Simulation summary

Calculations on tetragonal Au$_{2}$CaBr$_{8}$ in I422, no. 97 with r²SCAN+rVV10 yield an energy above hull (E$_{hull}$) of 27 meV atom⁻¹, a cohesive energy per atom of 2.70 eV atom⁻¹, a crystal density of 5.47 g/cm^3 and a formation energy per atom including spin-orbit coupling of -0.725 eV atom⁻¹.

With DFT (PBEsol), we obtain for tetragonal Al$_{2}$Nb$_{3}$ in P4/mbm, no. 127 (remark: without LO-TO splitting) a highest-frequency Γ mode without LO–TO splitting of 478 1/cm.

With DFT (r2SCAN), we obtain for orthorhombic Al$_{3}$Pd$_{4}$Sc$_{2}$ in Cmce, no. 64 a shortest Pd–Al distance of 2.48 Å and a shortest Sc–Pd distance of 2.94 Å.

Calculations on hexagonal CoWP in P$\bar{6}$2m, no. 189 with DFT (r2SCAN) yield an unscreened intraband plasma energy of 2.35 eV, an unscreened plasma energy (minimum over polarisation directions) of 2.27 eV, a solar energy absorption of an opaque layer of 46 %, a luminous transmittance T$_{lum}$ for a 10 nm thin film of 21 %, a hyperbolic bandwidth of 0.00 eV and an average interband ε₂ between 800 and 2500 nm of 36.

With DFT (r2SCAN), we obtain for orthorhombic AlInSc$_{2}$N$_{4}$ in Cmmm, no. 65 a unit-cell edge length a of 6.297 Å, a unit-cell edge length b of 8.931 Å, a c-axis lattice parameter of 3.129 Å, a crystal density of 5.430 g/cm^3 and a nearest-neighbor distance averaged over all atoms of 2.174 Å.

With PET-OMat-S (machine-learned potential), we obtain for orthorhombic Mn$_{2}$LaSbAs in Cmcm, no. 63 (remark: doubtful: it relaxed to a cell whose proportions differ from the given one's by over 8%) a heat of formation of -0.52 eV atom⁻¹.

With r²SCAN+rVV10, we obtain for trigonal ZnLi$_{2}$S$_{2}$ in P3m1, no. 156 a modulus of elasticity in shear of 13 GPa and a Young's modulus of 36 GPa.

With r²SCAN+U, we obtain for Sr2MnMoO6 in P21/c a modulus of elasticity in shear of 63 GPa and a Young's modulus of 164 GPa.

Calculations on monoclinic Rh$_{4}$La$_{3}$Ge$_{2}$ in C2/m, no. 12 with DFT (r2SCAN) yield a zz component of the Ge electric-field-gradient tensor in its principal axis system of 6.05 ×10²¹ V/m², an electric field gradient asymmetry η at the germanium nucleus of 0.16, a Ge quadrupolar coupling constant C$_{Q}$ (absolute value) of 28.7 MHz and a highest nuclear quadrupole resonance frequency of germanium of 4.77 MHz.

With r²SCAN and HSE06, we obtain for monoclinic V$_{5}$TlS$_{8}$ in Cm, no. 8 a maximum thickness-shear electromechanical coupling coefficient k² of 1.0 %, a maximum effective transverse piezoelectric coefficient e$_{31}$,f of 0.29 C/m2 and a highest figure of merit for piezoelectric energy harvesting of 0.46 GPa.

Calculations on SrFe4Sn6 in Fmm2 with DFT (r2SCAN) yield a saturation magnetization of 0.49 T and a P(E$_{F}$) of -8 %.

With r²SCAN+rVV10, we obtain for monoclinic C$_{16}$H$_{9}$N$_{3}$O$_{2}$S$_{2}$ in P2$_{1}$, no. 4 an n-type DOS effective mass of 5.0 m₀, a 300 K effective density of conduction-band states N$_{C}$ of 2.8e+20 cm^-3, an energy separation to the next conduction band of 0.10 eV, a hole mass of 3.6 m₀, a m$_{dh}$* of 2.9 m₀ and a N$_{V}$ (300 K) of 1.3e+20 cm^-3.